{"compound": "trigonal SnGe", "space_group": "P3m1", "method": "PBE", "volume of the unit cell [Å³]": 240.8, "number of formula units Z": 4}
{"compound": "hexagonal ScPdSn", "space_group": "P-62m", "method": "PET-OMAD-S (machine-learned potential)", "unit cell volume [Å³]": 170.4, "number of formula units Z": 3}
{"compound": "orthorhombic LuAlTa2N4O2", "space_group": "Fmm2", "method": "r2SCAN", "unit-cell volume (40 atoms) [Å³]": 492.2}
{"compound": "monoclinic IrSnTe4", "space_group": "C2", "method": "PET-MAD-S 1.6 (machine-learned potential)", "volume of the conventional unit cell [Å³]": 1353, "number of atoms in the cell": 48}
{"compound": "orthorhombic Ag2CuSn", "space_group": "Pmn21", "method": "MACE-MPA-0 (machine-learned potential)", "unit-cell volume [Å³]": 142.3, "number of formula units Z": 2}
{"compound": "Cd3ZnTe4", "space_group": "I-42m", "method": "r²SCAN+rVV10", "volume of the conventional unit cell [Å³]": 525.3, "number of atoms in the cell": 16}
{"compound": "orthorhombic CoPtB", "space_group": "Fmmm", "method": "PET-OMat-S (machine-learned potential)", "remark": "doubtful: it relaxed to a cell whose proportions differ from the given one's by over 8%", "unit cell volume [Å³]": 260.9, "number of formula units Z": 8}
{"compound": "rhombohedral Ru2CoPdSi8", "space_group": "R3m", "method": "PBEsol", "volume of the conventional unit cell (hexagonal axes, 36 atoms) [Å³]": 518.0}
{"compound": "tetragonal Zr2MnFeRu4", "space_group": "I4/mmm", "method": "r2SCAN", "unit cell volume (16 atoms) [Å³]": 245.4, "volume per atom [Å³]": 15.33}
{"compound": "orthorhombic Cs2NaGaAs2", "space_group": "Ibam", "method": "HSEsol", "cell volume [Å³]": 734.4, "number of formula units Z": 4, "volume per atom [Å³]": 30.60}
{"compound": "hexagonal ordered In0.5Ga0.5S0.5Se0.5", "space_group": "P-6m2", "method": "LDA", "cell volume V [Å³]": 193.2, "number of atoms in the cell": 8}
{"compound": "tetragonal HgTl2ClF", "space_group": "I-4m2", "method": "PBEsol", "unit cell volume (10 atoms) [Å³]": 289.9}
{"compound": "KBiNb2O6", "space_group": "I-42m", "method": "PBEsol", "cell volume V [Å³]": 255.9, "number of formula units Z": 2, "volume per atom [Å³]": 12.79}
{"compound": "hexagonal Pd3In", "space_group": "P63/mmc", "method": "r²SCAN+SOC", "cell volume (8 atoms) [Å³]": 128.0}
{"compound": "monoclinic C14H14Cl2CoN4", "space_group": "P21", "method": "r²SCAN+rVV10", "cell volume V (70 atoms) [Å³]": 721.0}
{"compound": "LiBi3O4Cl2", "space_group": "Amm2", "method": "r²SCAN+rVV10", "volume of the conventional unit cell [Å³]": 354.4, "number of formula units Z": 2}